[DFT-r2SCAN] Cu2Pd13 (space group #2): C45 = 21.2 GPa, C46 = -0.1 GPa, C56 = 0.6 GPa
[DFT-r2SCAN] Ca2Fe2Ge2N (space group C2/m), O substituting for N, 1 in 4: near-Fermi-level density of states (DOS, window half-width ≈ 0.4 eV) = 0.509 states/eV per atom, spin polarization near the Fermi level = -23.44 %, total spin moment ms of the cell = 22.68 μ_B, largest local spin magnetic moment μ_spin = 2.765 μ_B
[r2SCAN+rVV10] Zn2CaSr2Ge2 (space group #166): principal EFG component Vzz at the Sr site = -1.60 ×10²¹ V/m², Sr-site field-gradient asymmetry parameter = 0.00, magnitude of CQ(Sr) = 11.8 MHz, highest-frequency Sr NQR line = 1.96 MHz, principal EFG component Vzz at the Ca site = 0.07 ×10²¹ V/m², Ca-site field-gradient asymmetry parameter = 0.00
[DFT-r2SCAN] CdO (space group P3m1), at 300 K: lattice thermal conductivity along the a axis within a single 100 nm grain = 7.2 W/mK, b-axis κph within one 100 nm crystallite = 7.2 W/mK, intragrain lattice thermal conductivity along c for a grain size of 100 nm = 5.6 W/mK
[DFT-r2SCAN] GaRh4ZrMg2 (space group #123): color coordinate L* = 77, colour parameter a* = 1, CIE 1976 b* coordinate = 1, C* = 2
[r2SCAN+rVV10] Bi2S6O21 (space group P-1): energy above the ground-state hull = 0.0 meV atom⁻¹, E_coh per atom = 4.29 eV per atom, ρ = 4.16 g cm⁻³, formation enthalpy with spin-orbit coupling = -1.368 eV per atom
[DFT-r2SCAN] TaHf2B6 (space group #191): electron occupation of the 5d subshell per hafnium atom = 3.1, occupied Hf 5d band centre relative to EF = -4.86 eV, electron occupation of the 5d subshell per tantalum atom = 3.8, occupied Ta 5d band centre relative to EF = -4.66 eV, electron occupation of the 2p subshell per boron atom = 2.5, occupied B 2p band centre relative to EF = -6.06 eV
[DFT-r2SCAN] Ga3NiSr (space group #107), (100)-oriented surface, 10.7 Å thin film: workfunction = 3.74 eV
[DFT-r2SCAN] Ga2Au10Ca (space group #69): mean ε2 over 800–2500 nm (interband only, no Drude term) = 56
[DFT-r2SCAN] Rh5NbZr2 (space group #55): position of the reflectivity dip = 480 nm, reflectivity at the dip = 51 %
[r2SCAN shifted to the HSE06 gap] GaBiBaO4 (space group #11): nb(589 nm) = 1.96, principal refractive index at 589 nm (32° from a) = 1.98, 589 nm refractive index for polarization 57° off the c-axis = 2.01
[PET-OMAD-S (machine-learned potential)] YLaPS (space group #160): min. optical phonon freq. at Γ (imag. as negative) = 114.9 cm^-1
[DFT-r2SCAN] GaP3O9 (space group P21/c) (remark: without LO-TO splitting): highest optical phonon frequency at Γ = 1338 cm^-1
[SevenNet-0 (machine-learned potential)] In2Al5P3Bi4 (space group #160) (remark: without LO-TO splitting): highest optical phonon frequency at Γ = 437 cm^-1
[PBEsol+SOC] NiUBa2O6 (space group #225): largest local spin magnetic moment μ_spin = 1.446 μ_B, maximum absolute site-resolved orbital moment m_orb = 0.193 μ_B
[r2SCAN+U] CrCa2SbO6 (space group #11), evaluated at temperature T = 300 K: median mean free path Λ of thermal energy carriers = 42 nm, median velocity of the phonons responsible for heat conduction = 3.9 km s⁻¹, thermal-conductivity-weighted median phonon lifetime = 8.3 ps
[r2SCAN+rVV10] cubic ScPt (110) grown on hexagonal PtSn (10-10): W_sep = 2.21 J/m^2, minimum atom–atom distance between film and substrate = 2.61 angstrom, contact potential difference (CPD) = -0.82 eV
[r2SCAN + spin-orbit coupling] PbCa4S5 (space group #12): energy separation of the spin-split valence bands = 0.00 meV, valence-band spin-splitting strength αv = 0.00 eV Å, energy separation of the spin-split conduction bands = 0.00 meV, spin-splitting parameter α of the conduction band = 0.00 eV Å
[DFT-PBEsol] InMgSrLa (space group #216): min. optical phonon freq. at Γ (imag. as negative) = 90.29 cm^-1, total EPC strength λ = 0.236, electronic mean free path ℓ at 300 K = 9.026 nm
[DFT-r2SCAN] RuMo2B2 (space group #58), (121)-oriented surface: surface energy σ = 3.09 J/m^2
[DFT-r2SCAN] Ba2SrIn2 (space group C2/m): electron occupation of the 5p subshell per barium atom = 6.0, occupied Ba 5p band centre relative to EF = -14.32 eV, electron occupation of the 5s subshell per indium atom = 1.5, occupied In 5s band centre relative to EF = -5.05 eV, electron occupation of the 5p subshell per indium atom = 3.1, occupied In 5p band centre relative to EF = -1.08 eV
[PBEsol+DMFT] Ni4AgSn2Sb (space group I4/mmm): largest long-lived d-shell local moment in the paramagnetic state = 0.063 μ_B, largest instantaneous d-shell moment m_inst = 0.942 μ_B, quasiparticle mass enhancement = 1.236
[DFT-r2SCAN] Tl2UZrO6 (space group Fm-3m): r2SCAN band gap without spin-orbit coupling = 0.93 eV
[r2SCAN+rVV10 with HSE06 band edges] F-43m GaP(110) on F-43m GaSb(110): ΔEv (GaP relative to GaSb) = -0.69 eV, ΔEc (GaP relative to GaSb) = 0.91 eV